Calculations on ZnAl8 (space group I4/mmm, #139) with r2SCAN meta-GGA yield a depth of absorption at 30.4 nm by TDDFT of 146.9 nm, a depth of absorption at 58.4 nm by TDDFT of 127.1 nm, a reflectance at 30.4 nm by TDDFT of 0.13 % and a reflectance at 58.4 nm by TDDFT of 3.4 %.